First-principles data

formula & symmetry & system & functional & remark & result \\
\hline
WHfV$_{2}$S$_{8}$ & Pmm2, #25 & - & r2SCAN+D3(BJ) & without LO-TO splitting & highest phonon wavenumber at q = 0 (without LO–TO splitting) 406 cm^-1 \\
HfVSi & I4/mmm & - & r2SCAN & - & Drude plasma energy ħΩ_p 3.57 eV; rms band velocity at the Fermi level 4.37 ×10⁵ m/s; resistivity–mean free path product (ρλ) 17.7 ×10⁻¹⁶ Ω m²; minimum plasma energy ħω_p 2.73 eV; maximum plasma frequency 3.92 eV; electrical resistivity times electron mean free path (ρ·λ) for transport along the best axis 15.0 ×10⁻¹⁶ Ω m² \\
Al$_{3}$GaTe$_{6}$ & Pnma, #62 & NSP calculation & r2SCAN+rVV10 & - & mean atomic volume 31.3 Å³/atom \\
NpCs$_{2}$O$_{4}$ & I4/mmm, #139 & - & Boltzmann equation in r2SCAN+rVV10 & without scattering by spins & r2SCAN Boltzmann-transport lattice thermal conductivity anisotropy (highest/lowest direction) at room temperature 4.07; lowest principal lattice thermal conductivity at room temperature from the phonon Boltzmann equation with r2SCAN force constants 1.51 W/(m·K); r²SCAN+rVV10 κ$_{l}$,avg at room temperature 4.6 W/(m·K) \\
CaV$_{4}$O$_{20}$P$_{4}$ & P$\bar{1}$, #2 & - & r2SCAN+U & - & V$_{zz}$ at the Ca nucleus 3.52 ×10²¹ V/m²; EFG asymmetry parameter η at the Ca site 0.67; magnitude of C$_{Q}$(Ca) 3.47 MHz; highest NQR transition frequency for Ca 0.709 MHz \\
NiFeGaO4 & Imma & at 600 K & r2SCAN+U & - & κ$_{L}$ 12 W/(m·K); isotopically pure κ$_{ph}$ 12 W/(m·K); phonon thermal conductivity κ$_{ph}$ in grains of size 100 nm 7.0 W/(m·K); phonon thermal diffusivity D$_{ph}$ 3.2 mm²/s; ρc_v 3.74 MJ/(m³ K); anharmonic phonon linewidth as a percentage of phonon frequency (weighted by heat capacity) 2.7 \\
cubic Ge(100) with a monoclinic Sr$_{2}$Ru$_{3}$O$_{10}$(10$\bar{1}$) overlayer & - & - & r2SCAN+rVV10 & this method failed a lab check: work of separation & work of separation W$_{sep}$ 2.32 J/m^2 \\
Ga4AlP2Bi2Sb & Cm & - & PET-MAD-S 1.6 (machine-learned potential) & - & Hill-averaged shear modulus G$_{H}$ 33.72 GPa; isotropic Young's modulus in the Voigt–Reuss–Hill (VRH) scheme 83.93 GPa; largest normal-mode wavenumber at the simulation cell's Brillouin-zone center 392.6 cm^-1; excess enthalpy over a mechanical mixture of Cm Ga$_{4}$AlP$_{2}$Sb$_{3}$ and Cm Ga$_{4}$AlP$_{2}$Bi$_{3}$ 4.149 meV atom⁻¹; ν$_{VRH}$ 0.244; polycrystalline P-wave velocity 4.163 km s⁻¹ \\